DD-RSH-CAM predicts that O on N's site in Ge3N4 in P31c (site 6c at 0.0 0.68 0.04) has a trap level Et − Ev (+1/−1) of 3.97 eV and a trap depth Ec − Et (+1/−1) of 0.55 eV.